crystal & space group & method & lowest optical phonon at the zone centre (negative if imaginary) [cm⁻¹] \\
\hline
lead tin telluride Pb5SnTe6 & C2/m, no. 12 & MACE-MPA-0 (machine-learned potential) & 24.78 \\